* VP₂O₇ (space group C2/c, monoclinic): r2SCAN+U isochoric heat capacity CV at T = 50 K 19 J/(mol K), isochoric heat capacity CV at T = 100 K 58 J/(mol K), isochoric heat capacity CV at T = 200 K 118 J/(mol K), isochoric heat capacity CV at T = 298 K 155 J/(mol K), isochoric heat capacity CV at T = 600 K 210 J/(mol K), isochoric heat capacity CV at T = 1000 K 233 J/(mol K)
* Tl₂Np₂TiSe₆ (space group C2/m, monoclinic): r2SCAN+rVV10 energy above the convex hull 52 meV/atom, atomization energy per atom 4.54 eV/atom, D(EF) 0.09 per eV per atom, bare Sommerfeld coefficient 2.2 mJ/(mol K²), theoretical density 7.21 g/cm³, spin-orbit-corrected formation energy per atom -1.237 eV/atom
* Ba₂CuAu₂ (space group C2/m, monoclinic): r2SCAN meta-GGA energy above the convex hull 46 meV/atom, atomization energy per atom 3.55 eV/atom, D(EF) 0.54 per eV per atom, bare Sommerfeld coefficient 6.40 mJ/(mol K²), theoretical density 8.23 g/cm³, spin-orbit-corrected formation energy per atom -0.583 eV/atom
* Sn₃SbTe₂ (space group Immm, orthorhombic): r2SCAN+rVV10 energy above the convex hull 23 meV/atom, atomization energy per atom 3.20 eV/atom, D(EF) 0.42 per eV per atom, bare Sommerfeld coefficient 5.88 mJ/(mol K²), theoretical density 6.70 g/cm³, spin-orbit-corrected formation energy per atom -0.163 eV/atom
* Ta₂Al₄C₅ (space group R3̄m, rhombohedral): r2SCAN, harmonic r2SCAN first phonon gap ω_top/ω_bottom (no gap = 1) 1.07, zero-point energy (r2SCAN) 82.4 meV/atom, vibrational entropy S_vib at 298 K (r2SCAN) 173 J/(mol K)
* Pt₂Sn₃ (space group P6₃/mmc, hexagonal): r2SCAN meta-GGA isochoric heat capacity CV at T = 50 K 58.5 J/(mol K), isochoric heat capacity CV at T = 100 K 98.5 J/(mol K), isochoric heat capacity CV at T = 200 K 117.0 J/(mol K), isochoric heat capacity CV at T = 298 K 121.0 J/(mol K), isochoric heat capacity CV at T = 600 K 124.0 J/(mol K), isochoric heat capacity CV at T = 1000 K 124.5 J/(mol K)
* Na₃HoCl₆ (space group P2₁/c, monoclinic): r2SCAN+rVV10 vib. entropy (50 K) 57 J/(mol K), vib. entropy (100 K) 150 J/(mol K), vib. entropy (200 K) 291 J/(mol K), vib. entropy (298 K) 383 J/(mol K), vib. entropy (600 K) 553 J/(mol K), vib. entropy (1000 K) 680 J/(mol K)
* CuGa2 with Pd on 1 of 7 Cu sites: r2SCAN meta-GGA ΔV/V on formation from the elements -8.40 %, energy of formation ΔEf -0.1326 eV/atom, energy relative to the lowest-energy decomposition products 0.0007 eV/atom
* NbRh2Zn (space group I4/mmm): r2SCAN meta-GGA energy above the convex hull 0.0 meV/atom, atomization energy per atom 5.29 eV/atom, D(EF) 0.34 per eV per atom, bare Sommerfeld coefficient 3.20 mJ/(mol K²), theoretical density 10.38 g/cm³
* Lu₄MgGe₄ (space group Pnma, orthorhombic): r2SCAN, harmonic vibrational entropy S_vib at 298 K (r2SCAN) 343.8 J/(mol K), r2SCAN maximum zone-center phonon frequency without the nonanalytic correction 290 cm-1, r2SCAN imaginary soft-mode frequency (most negative value, 0 if none) 0 cm-1, r2SCAN wavenumber of the lowest Γ-point optical phonon (negative when imaginary) 46 cm-1, r²SCAN mean phonon frequency 137 cm-1, zero-point energy (r2SCAN) 25.5 meV/atom
* CuHg2InSe4 (space group Cm): r2SCAN+rVV10 energy above the convex hull 32 meV/atom, atomization energy per atom 2.75 eV/atom, D(EF) 0.007 per eV per atom, bare Sommerfeld coefficient 0.136 mJ/(mol K²), theoretical density 7.03 g/cm³, spin-orbit-corrected formation energy per atom -0.370 eV/atom
* YBiIrSe₅ (space group P2₁/m, monoclinic): PET-MAD, harmonic, on a structure that the potential relaxed and DFT didn't upper-to-lower edge frequency ratio of the lowest phonon band gap (machine-learning potential, 1 if no gap) 1, zero-point energy from a machine-learned potential 25.1 meV/atom, MLIP vibrational entropy S_vib at 298 K 315.2 J/(mol K)